When the lutetium thallium selenide LuTlSe2 (R-3m) is calculated with PET-OMAD-S (machine-learned potential), the lowest optical phonon at the zone centre (negative if imaginary) is 41.63 cm⁻¹, the mean linear thermal expansion coefficient at 300 K is 12.31 10⁻⁶/K, the thermal expansion coefficient across the c axis at 300 K is 20.08 10⁻⁶/K, the thermal expansion coefficient along the c axis at 300 K is -3.235 10⁻⁶/K, the mean Grüneisen parameter at 300 K is 1.013 and the heat capacity at constant pressure at 300 K is 99.00 J/(mol K).

When intermetallic V9Mo2 (C2/m) is calculated with DFT-r2SCAN, the energy above hull is 10 meV/atom, the cohesive energy is 4.90 eV/atom, the states at Fermi level is 1.28 per eV per atom, the unenhanced Sommerfeld coefficient is 33.2 mJ/(mol K²) and the density is 7.19 g/cm³.

We ran DFT-r2SCAN on ordered Mg2In0.5Ga0.5 (C2/m) and found that its energy above hull is 58 meV/atom, its cohesive energy is 2.10 eV/atom, its states at Fermi level is 0.30 per eV per atom, its unenhanced Sommerfeld coefficient is 2.13 mJ/(mol K²) and its density is 3.68 g/cm³.

We ran DFT-r2SCAN on Rh5Te8 (P-3m1) and found that its energy above hull is 22 meV/atom, its cohesive energy is 3.92 eV/atom, its states at Fermi level is 0.70 per eV per atom, its unenhanced Sommerfeld coefficient is 21.4 mJ/(mol K²), its density is 8.31 g/cm³ and its formation energy with spin-orbit coupling is -0.420 eV/atom.

We ran r2SCAN+rVV10, harmonic, at constant volume on the silver scandium selenide AgScSe2 (R3m) (element: Ag) and found that its harmonic heat capacity at 298 K by r2SCAN is 95.2 J/(mol K).

When ScGeNbN4 (P41) is calculated with a learned potential, harmonic, on a structure that the potential relaxed and DFT didn't, the ratio of the lowest phonon gap's upper edge to its lower (1 if there is no gap) by a learned potential is 1.06, the zero-point energy by a learned potential is 78.1 meV per atom and the vibrational entropy at 298 K by a learned potential is 106.4 J/(mol K).

When intermetallic CoCuAl2 (I4/mmm) is calculated with PBEsol+DMFT, the electronic heat capacity coefficient γ is 6.284 mJ/(mol K²).

We ran DFT-r2SCAN on intermetallic V6CrNi (Cmmm) and found that its energy above hull is 49 meV/atom, its cohesive energy is 4.56 eV/atom, its states at Fermi level is 0.89 per eV per atom, its unenhanced Sommerfeld coefficient is 16.72 mJ/(mol K²) and its density is 6.89 g/cm³.

When Cu3Sn with 3 of 30 Cu atoms replaced by Co and 5 of 10 Sn atoms by Zn is calculated with DFT-r2SCAN, the volume change on forming from the elements is -6.44 %, the heat of formation is -0.00174 eV/atom and the energy above competing phases is 0.038 eV/atom.

We ran DFT-r2SCAN on intermetallic ThCu2In (P63/mmc) and found that its energy above hull is 12 meV/atom, its cohesive energy is 4.34 eV/atom, its states at Fermi level is 0.58 per eV per atom, its unenhanced Sommerfeld coefficient is 5.44 mJ/(mol K²), its density is 9.88 g/cm³ and its formation energy with spin-orbit coupling is -0.316 eV/atom.

We ran PBEsol+DMFT on intermetallic TiAl8 (I4/mmm) and found that its electronic heat capacity coefficient γ is 13.986 mJ/(mol K²).

We ran r2SCAN, harmonic, at constant volume on the sodium lithium beryllium fluoride Na3LiBe2F8 (C2/c) and found that its harmonic heat capacity at 298 K by r2SCAN is 274 J/(mol K).